First-principles data

When ClIn [Fm-3m, no. 225] is calculated with DFT-PBEsol, the harmonic average of the effective mass of holes over crystal directions is 0.273 mₑ. When Y3O4I [P4/mmm] is calculated with OFR2, the harmonic average of the effective mass of holes over crystal directions is 1.152 mₑ.